DFT results

o-silicon diphosphide in Pbam, orthorhombic, temperature: 300, bands: hse06, carriers: holes, doping: 19 by strained cells' levels (r2SCAN, without spin-orbit coupling) => DP constant for holes 2.2 eV
Zn2Li2Se3 in R-3m, rhombohedral, temperature: 300, bands: hse06, carriers: holes, doping: 19 by strained cells' levels (r2SCAN, without spin-orbit coupling) => DP constant for holes 1.7 eV
LiAsSeS in Cc, monoclinic by strained cells' levels (r2SCAN, without spin-orbit coupling) => DP constant for holes 3.3 eV
antifluorite Li2S in Fm-3m by strained cells' levels (r2SCAN, without spin-orbit coupling) => DP constant for holes 1.7 eV